{"formula": "Nb3Au", "sg": "Cmmm", "xc": "PBEsol+DMFT", "electronic heat capacity coefficient γ [mJ/(mol K²)]": 7.600, "experimental value": "Nb3Au (A15, Pm-3n): Sommerfeld coefficient 22.84 mJ/(mol K²)"}
{"formula": "NiP2O6", "sg": "C2/c", "xc": "r2SCAN+U", "vibrational entropy (50 K) [J/(mol K)]": 7.2, "vibrational entropy (100 K) [J/(mol K)]": 30.6, "vibrational entropy (200 K) [J/(mol K)]": 86.4, "vibrational entropy (298 K) [J/(mol K)]": 135.9, "vibrational entropy (600 K) [J/(mol K)]": 252.9, "vibrational entropy (1000 K) [J/(mol K)]": 355.5}
{"formula": "SrMgZrPt2", "sg": "I-4m2", "xc": "r²SCAN", "energy above hull [meV/atom]": 87, "cohesive energy [eV/atom]": 4.99, "states at Fermi level [per eV per atom]": 0.75, "unenhanced Sommerfeld coefficient [mJ/(mol K²)]": 8.80, "density [g/cm³]": 8.68, "formation energy with spin-orbit coupling [eV/atom]": -0.861}
{"formula": "Au3 Pd2 Sn8", "sg": "P2/m, #10", "xc": "r²SCAN", "energy above hull [meV/atom]": 31, "cohesive energy [eV/atom]": 3.62, "states at Fermi level [per eV per atom]": 0.37, "unenhanced Sommerfeld coefficient [mJ/(mol K²)]": 11.4, "density [g/cm³]": 9.44, "formation energy with spin-orbit coupling [eV/atom]": -0.201}
{"formula": "C3 O1 V4", "sg": "R-3m, #166", "xc": "PBEsol+DMFT", "electronic heat capacity coefficient γ [mJ/(mol K²)]": 11.440}
{"formula": "Ba4 Fe2 Mo1 O12 W1", "sg": "C2, #5", "xc": "r2SCAN+U", "isochoric heat capacity (50 K) [J/(mol K)]": 86, "isochoric heat capacity (100 K) [J/(mol K)]": 204, "isochoric heat capacity (200 K) [J/(mol K)]": 342, "isochoric heat capacity (298 K) [J/(mol K)]": 408, "isochoric heat capacity (600 K) [J/(mol K)]": 470, "isochoric heat capacity (1000 K) [J/(mol K)]": 488}
{"formula": "paramontroseite VO2", "sg": "Pnma", "case": "+1.2% biaxial strain in the (010) plane", "xc": "PBEsol+DMFT", "electronic heat capacity coefficient γ [mJ/(mol K²)]": 28.494}
{"formula": "N2 Sc1 Y1", "sg": "P4/nmm, #129", "xc": "PET-OMAD-S (machine-learned potential)", "entropy at 298.15 K [J/(mol K)]": 76.16}
{"formula": "Au6 Ca1 Zn3", "sg": "P1, #1", "xc": "r²SCAN", "energy above hull [meV/atom]": 77, "cohesive energy [eV/atom]": 3.04, "states at Fermi level [per eV per atom]": 0.37, "unenhanced Sommerfeld coefficient [mJ/(mol K²)]": 8.7, "density [g/cm³]": 12.68, "formation energy with spin-orbit coupling [eV/atom]": -0.344}
{"formula": "orthorhombic palladium monosilicide (PdSi)", "xc": "PBEsol+DMFT", "electronic heat capacity coefficient γ [mJ/(mol K²)]": 1.100}
{"formula": "Mn3 Ni2 Si1", "sg": "Fd-3m, #227", "xc": "r²SCAN", "energy above hull [meV/atom]": 0.0, "cohesive energy [eV/atom]": 4.35, "states at Fermi level [per eV per atom]": 0.53, "unenhanced Sommerfeld coefficient [mJ/(mol K²)]": 7.50, "density [g/cm³]": 6.77}
{"formula": "Al1 Ga1 N2 Ti4", "sg": "P-6m2, #187", "xc": "PBEsol+DMFT", "electronic heat capacity coefficient γ [mJ/(mol K²)]": 10.088}
{"formula": "In2 Rh2 Sn1", "sg": "P-3m1, #164", "xc": "PBEsol+DMFT", "electronic heat capacity coefficient γ [mJ/(mol K²)]": 5.265}
{"formula": "CaAgTeF", "sg": "P4/nmm", "xc": "r²SCAN", "isochoric heat capacity (50 K) [J/(mol K)]": 39.2, "isochoric heat capacity (100 K) [J/(mol K)]": 70.0, "isochoric heat capacity (200 K) [J/(mol K)]": 89.6, "isochoric heat capacity (298 K) [J/(mol K)]": 94.8, "isochoric heat capacity (600 K) [J/(mol K)]": 98.4, "isochoric heat capacity (1000 K) [J/(mol K)]": 99.2}
{"formula": "Au5 In1 Pd4", "sg": "P-1, #2", "xc": "r²SCAN", "energy above hull [meV/atom]": 15, "cohesive energy [eV/atom]": 3.83, "states at Fermi level [per eV per atom]": 0.26, "unenhanced Sommerfeld coefficient [mJ/(mol K²)]": 6.2, "density [g/cm³]": 15.22, "formation energy with spin-orbit coupling [eV/atom]": -0.247}
{"formula": "Ba2 Cu1 P2 Pd1", "sg": "Amm2, #38", "xc": "PBEsol+DMFT", "electronic heat capacity coefficient γ [mJ/(mol K²)]": 3.024}